Computed values

Al6Si5 (#167) by WC -> volume of the conventional unit cell (hexagonal axes, 66 atoms) 1262 Å³
BaO4Sr3 (#221) by GGA-PBEsol -> volume of the conventional unit cell 143.1 Å³, number of atoms in the cell 8, volume per atom 17.89 Å³
BaPd5 (#191) by r²SCAN -> volume of the conventional unit cell (Z = 1) 116.0 Å³, volume per atom 19.33 Å³
Hf2V2C3N (C2/m) by PET-OMAD-S (machine-learned potential) -> volume of the conventional unit cell 164.1 Å³, number of atoms in the cell 16
La2NiCu3 (Pmm2) by r²SCAN -> volume of the conventional unit cell 121.4 Å³, number of formula units Z 1, volume per atom 20.23 Å³
wurtzite GaN (P63mc) by GGA-PBE -> volume of the conventional unit cell (Z = 2) 47.45 Å³
rock-salt HfN (#225) by PET-OMat-S (machine-learned potential) -> volume of the conventional unit cell 93.20 Å³, number of atoms in the cell 8
orthorhombic GePd by GGA-PBE -> volume of the conventional unit cell (Z = 4) 132.9 Å³
Hf2InNZr (#63) by r²SCAN -> volume of the conventional unit cell 358.2 Å³, number of atoms in the cell 20
AgO3Sb (#167) by r²SCAN -> volume of the conventional unit cell (hexagonal axes, Z = 6) 357.0 Å³, volume per atom 11.90 Å³
Sn2Zr (#70) by r²SCAN -> volume of the conventional unit cell 547.0 Å³, number of formula units Z 8
Hg2Mo2O7 (#2) by r²SCAN -> volume of the conventional unit cell (Z = 2) 361.0 Å³
AuCd5 (#189) by r²SCAN -> volume of the conventional unit cell 120.7 Å³, number of atoms in the cell 6
wurtzite AlSb (P63mc) by GGA-PBE -> volume of the conventional unit cell 120.3 Å³, number of formula units Z 2
AuInSe2 (R-3m) by LDA -> volume of the conventional unit cell (hexagonal axes) 322.3 Å³, number of formula units Z 3
AlBS4Zn (#82) by GGA-PBEsol -> volume of the conventional unit cell 256.9 Å³, number of atoms in the cell 14, volume per atom 18.35 Å³
Mg3Pr (#225) by r²SCAN -> volume of the conventional unit cell 414.5 Å³, number of formula units Z 4
Ge4NiPd2 (#166) by SevenNet-l3i5 (machine-learned potential) -> volume of the conventional unit cell (hexagonal axes, Z = 3) 348.7 Å³
Li2AuGe (F-43m) by LDA -> volume of the conventional unit cell (16 atoms) 223.5 Å³, volume per atom 13.97 Å³
Mn2NbS6 (#12) by rVV10 -> volume of the conventional unit cell 336.0 Å³, number of atoms in the cell 18
LiNa4O4Ru (#5) by r²SCAN -> volume of the conventional unit cell (Z = 2) 266.7 Å³
GeSrY (#139) by r²SCAN -> volume of the conventional unit cell (12 atoms) 364.6 Å³, volume per atom 30.38 Å³
Ti4S2Se5Te (P3m1) by rev-vdW-DF2 -> volume of the conventional unit cell 257.2 Å³, number of atoms in the cell 12
AlInSTe2 (#8) by MACE-MPA-0+D3(BJ) (machine-learned potential) -> volume of the conventional unit cell (20 atoms) 566.0 Å³